{"formula": "sodium fluoride", "sg": "R3m, No. 160", "xc": "HSE06", "unit cell volume (hexagonal axes, 42 atoms) [Å³]": 525.4}
{"formula": "chalcopyrite copper gallium telluride", "sg": "I-42d, No. 122", "xc": "PW91", "cell volume V (16 atoms) [Å³]": 457.3}
{"formula": "La6CuAuAl6Si4", "sg": "P-62m", "xc": "r2SCAN", "volume of the conventional unit cell [Å³]": 403.0, "number of atoms in the cell": 18}
{"formula": "In2O3", "sg": "R-3", "xc": "LDA", "unit cell volume (hexagonal axes, Z = 6) [Å³]": 400.2}
{"formula": "TiPtSi", "sg": "Pnma, No. 62", "xc": "MACE-MPA-0 (machine-learned potential)", "unit cell volume [Å³]": 180.5, "number of formula units Z": 4}
{"formula": "Tl2Sn2Te3", "sg": "I2_13, No. 199", "xc": "r²SCAN+rVV10", "cell volume (28 atoms) [Å³]": 940.0, "volume per atom [Å³]": 33.57}
{"formula": "LaCu2In", "sg": "Fm-3m", "xc": "r2SCAN", "cell volume V [Å³]": 321.6, "number of formula units Z": 4}
{"formula": "CuAl5", "sg": "P4/mmm, No. 123", "xc": "PBE", "unit-cell volume (Z = 1) [Å³]": 93.23, "volume per atom [Å³]": 15.54}
{"formula": "NbSi", "sg": "Cmmm", "xc": "PET-OMat-S (machine-learned potential)", "volume of the conventional unit cell (4 atoms) [Å³]": 64.09, "volume per atom [Å³]": 16.02}
{"formula": "Nb5AuBeGa", "sg": "Fmmm, No. 69", "xc": "r2SCAN", "volume of the conventional unit cell [Å³]": 1056, "number of formula units Z": 8, "volume per atom [Å³]": 16.50}
{"formula": "La2Pt6Si", "sg": "P-3m1, No. 164", "xc": "r2SCAN", "conventional cell volume [Å³]": 168.8, "number of formula units Z": 1}
{"formula": "Ba2Lu2O5", "sg": "P4/mmm, No. 123", "xc": "r2SCAN", "conventional cell volume [Å³]": 154.5, "number of formula units Z": 1, "volume per atom [Å³]": 17.17}
{"formula": "V2MoSi", "sg": "Ama2", "xc": "SG4", "conventional cell volume (16 atoms) [Å³]": 211.0}
{"formula": "La2Pd6Cu11", "sg": "R-3m", "xc": "r2SCAN", "unit cell volume (hexagonal axes, Z = 3) [Å³]": 852.1}
{"formula": "Sc2Ir5GaSi2", "sg": "P4/mbm, No. 127", "xc": "r2SCAN", "unit cell volume (Z = 2) [Å³]": 302.0, "volume per atom [Å³]": 15.10}
{"formula": "MnNi5", "sg": "Cmmm", "xc": "r²SCAN+rVV10", "unit cell volume (12 atoms) [Å³]": 130.1}
{"formula": "BaScSiF", "sg": "P4/nmm, No. 129", "xc": "PBEsol", "conventional cell volume [Å³]": 193.7, "number of atoms in the cell": 8, "volume per atom [Å³]": 24.22}
{"formula": "Nb2TaCN2", "sg": "I4mm, No. 107", "xc": "MACE-MPA-0 (machine-learned potential)", "conventional cell volume (12 atoms) [Å³]": 133.7}
{"formula": "RuFe3Sn4", "sg": "R3", "xc": "LDA", "volume of the unit cell (hexagonal axes) [Å³]": 372.6, "number of formula units Z": 3}
{"formula": "Cs2Se3", "sg": "Cmc21", "xc": "PBE", "volume of the unit cell (Z = 4) [Å³]": 816.0, "volume per atom [Å³]": 40.80}
{"formula": "AcInI", "sg": "P-3m1, No. 164", "xc": "vdW-DF-cx", "volume of the conventional unit cell (Z = 2) [Å³]": 229.4}
{"formula": "BiPaO4", "sg": "Pnna, No. 52", "xc": "r2SCAN", "conventional cell volume (Z = 4) [Å³]": 403.0}
{"formula": "AgAu2Sn6", "sg": "C2/m, No. 12", "xc": "r2SCAN", "conventional cell volume [Å³]": 453.1, "number of formula units Z": 2}
{"formula": "BaSrZrSnO6", "sg": "P4/nmm, No. 129", "xc": "PBEsol", "cell volume [Å³]": 281.3, "number of formula units Z": 2}
{"formula": "In2Ga4N3As3", "sg": "P3m1, No. 156", "xc": "PET-OMat-S (machine-learned potential)", "cell volume V [Å³]": 213.3, "number of formula units Z": 1, "volume per atom [Å³]": 17.78}
{"formula": "WMo3S8", "sg": "P-6m2, No. 187", "xc": "PBE+D3(BJ)", "conventional cell volume [Å³]": 207.6, "number of formula units Z": 1}
{"formula": "SiAl2C", "sg": "R-3m, No. 166", "xc": "MACE-MPA-0 (machine-learned potential)", "unit cell volume (hexagonal axes, Z = 3) [Å³]": 171.8, "volume per atom [Å³]": 14.31}
{"formula": "Cd5HgS4Se2", "sg": "P-3m1, No. 164", "xc": "PBEsol", "cell volume V [Å³]": 247.7, "number of formula units Z": 1, "volume per atom [Å³]": 20.64}
{"formula": "Li2Ca", "sg": "Fddd, No. 70", "xc": "r2SCAN", "unit cell volume (24 atoms) [Å³]": 685.4}
{"formula": "AlVBO5", "sg": "P21/c", "xc": "r²SCAN+U", "conventional cell volume [Å³]": 335.4, "number of formula units Z": 4}
{"formula": "Au2SiSe3", "sg": "Cc, No. 9", "xc": "r2SCAN", "volume of the unit cell [Å³]": 600.7, "number of formula units Z": 4}
{"formula": "CdSn3O4", "sg": "I4mm, No. 107", "xc": "HSE06+D3", "volume of the unit cell (16 atoms) [Å³]": 268.3, "volume per atom [Å³]": 16.77}